Computed values

compound  space group  case  measured  method  remark  result
Fe5Co3PdNi  P4mm  -  -  r²SCAN  doubtful: it relaxed to a cell whose proportions differ from the given one's by over 8%  magnetic moment per atom 2.21 μ_B/atom
Cu2VO3(AsO4)  Cm  -  -  r2SCAN+U  -  average spin moment per Cu atom including induced moments 1 μ_B
YNiSn4  Cmmm  -  -  r²SCAN  -  Fermi-level density of states g(E_F) in the presence of SOC 0.36 per eV per atom
ScTi2Cu4  I4/mmm  -  -  r²SCAN  -  mean Sc Bader volume 10.6 Å^3; mean Cu Bader volume 16.0 Å^3
Sr2BeO3  Cmce  -  -  r²SCAN  -  electric field gradient V_zz at Be 0.136 ×10²¹ V/m²; asymmetry parameter of the electric field gradient at Be 0.03; size of the Be NMR quadrupolar coupling C_Q 0.174 MHz; highest ν_NQR(Be) 0.087 MHz
B1 SrO  -  -  bulk modulus 88 GPa (ultrasonics)  LAK  -  compression modulus 94 GPa
BaAg4Se3  Cmcm  -  -  optPBE-vdW  doubtful: the gap is so narrow that the bands may be crossed or inverted  computed minimum direct band gap 0.138 eV
Pd2Ag  C2/m  -  -  r²SCAN  -  electric field gradient V_zz at Ag -1.54 ×10²¹ V/m²; asymmetry parameter of the electric field gradient at Ag 0.60
Ba3Pt2Zn4  C2/m  -  -  r²SCAN  -  bare intraband plasma frequency ħω_p 3.27 eV; minimum principal-axis bare plasma energy ħω_p,min 2.43 eV; lowest plasmon energy 8.71 eV; negative of the ratio of the real to the imaginary part of the permittivity at 633 nm 0.52; solar absorptance of an opaque sample 42 %; visible light transmittance of a 10 nm film 41 %
CaC2  Immm  -  -  r²SCAN  -  electron–LO-phonon coupling constant α_e 2.17; E_b (electron polaron) 114 meV; electron effective mass including polaronic renormalisation 1.0 m0; Fröhlich α (holes) 3.13; polaron binding energy E_p (holes) 167 meV; polaron mass for holes 2.6 m0
beta-AgVO3  Cm  (100) surface, ending in half a plane of Ag over O, from the bulk band edges  -  r²SCAN  -  surface electron affinity χ 4.99 eV
C10H11ClN2O2S  P-1  -  -  r2SCAN+rVV10  -  NN H–N separation 1.03 angstrom; NN C–H separation 1.08 angstrom; NN C–O separation 1.22 angstrom; NN C–N separation 1.34 angstrom; distance between nearest carbon atoms 1.39 angstrom; NN C–S separation 1.68 angstrom
GeV(BO3)2  R-3  -  -  r2SCAN+U  -  stiffness coefficient c11 421 GPa; stiffness coefficient c12 121 GPa; stiffness coefficient c13 99.9 GPa; stiffness coefficient c33 220 GPa; stiffness coefficient c44 89.7 GPa; stiffness coefficient c14 22.9 GPa
K2TlUCl6  C2/m  -  -  r2SCAN+U  -  atomic volume 34.9 Å³/atom
ZrN(100) contact to 1L-MoTe2  -  -  -  r2SCAN+rVV10 with HSE06 band edges  this method failed a lab check: a barrier's change between two contacts, against spectra  barrier height Φ_Bn 0.467 eV; barrier height Φ_Bp 0.909 eV
Ti2WB6  P6/mmm  -  -  r²SCAN  -  atomic volume 8.5 Å³/atom